Calculated properties

Calculations on a (10-1)-oriented Mo3N2 surface (space group C2/m) with r2SCAN meta-GGA yield a WF of 4.2 eV.
Calculations on POBr3 (space group Aem2) with HSE06+D3 yield a calculated bandgap energy of 4.6 eV.
Calculations on a random mixed crystal of LuAg2Au2 (space group I4/m) with r2SCAN meta-GGA yield a mixing enthalpy of -44.6 meV/atom, a regular-solution coefficient of the mixing energy of -0.223 eV per shared site, a theoretical density of 14.02 g/cm³ and an excess volume relative to Vegard's law of 0.1 %.
With DD-RSH-CAM, we obtain for a Te vacancy defect in Ba3SnTeS4 (space group Cmcm) (remark: further charges may be stable) a (0/2+) CTL above the VBM of 1.25 eV and a (0/2+) CTL below the CBM of 2.12 eV.